First-principles data

| Compound | Space group | Case | Theory | Remark | Result |
|---|---|---|---|---|---|
| zinc-blende GeSi | F-43m | Y on Ge's site | r²SCAN with HSE06 band edges | - | unpaired electron count at charge +1 0.00; unpaired electron count at charge 0 1; unpaired electron count at charge -1 0.00 |
| Si2SnGe | Cc | +2% uniaxial strain along [001] | HSEsol | - | frequency of the lowest Γ-point optical mode (negative values denote imaginary frequencies) 80.10 cm⁻¹ |
| Cs₂FeCdC₆N₆ | Fm3̄m | under an applied pressure of 8 GPa | HSE06+BSE | - | lowest dipole-allowed exciton energy 5.147 eV; real part of the complex refractive index at 589 nm with excitonic effects 1.829 |
| SrNiSn₂ | R3̄m | - | r²SCAN | - | ρλ along the worst axis 30.9 ×10⁻¹⁶ Ω m² |
| D022 VAl₃ | - | - | r²SCAN | - | mean atoms-in-molecules (AIM) basin volume for V 14.7 Å^3; mean atoms-in-molecules (AIM) basin volume for Al 14.3 Å^3 |
| PdPtAgAu | R3m | - | r²SCAN | - | Au 5d electron count per atom (filled states) 9.7; E_F-referenced center of mass of the occupied Au 5d partial DOS -4.26 eV |
| La₂Ni₆AlSi | C2/m | - | r²SCAN | - | interband imaginary permittivity ε″ at 0.5 eV 71; interband imaginary permittivity ε″ at 0.75 eV 52; interband imaginary permittivity ε″ at 1 eV 40; interband imaginary permittivity ε″ at 1.25 eV 38; interband imaginary permittivity ε″ at 1.5 eV 31; interband imaginary permittivity ε″ at 2 eV 18 |
| Sr₄Zn₃F₁₄ | P6̄2m | electrons as charge carriers | HSE06 + spin-orbit coupling | - | highest power factor normalised by the relaxation time at room temperature 3.1 ×10¹⁰ W/(m K² s); highest power factor normalised by the relaxation time at 600 K 8.6 ×10¹⁰ W/(m K² s); highest power factor normalised by the relaxation time at 900 K 15 ×10¹⁰ W/(m K² s) |
| BaRhAl6 | P4/mmm | neutral Al vacancy (next to 3 Al and 2 Rh), 32-atom cell, from the pure elements | HSE06 | doubtful: it includes the strain energy of another functional's geometry | formation energy 2.6 eV |
| InSiP3 | Pnma | at 600 K | r²SCAN | - | size of cubic forces relative to harmonic forces in per cent for classical thermal motion 22; percentage contribution of four-phonon processes to the scattering of heat-carrying phonons 19; percentage of lattice thermal conductivity from wave-like tunnelling 10 |
| La2Cd4Zn2GaSn | C222 | - | HSE03 | - | average volume per atom 24 Å³ per atom |
| Cs₂RbYCl₆ | Pmmn | - | r²SCAN+rVV10 | - | CBM effective mass 0.75 m_e |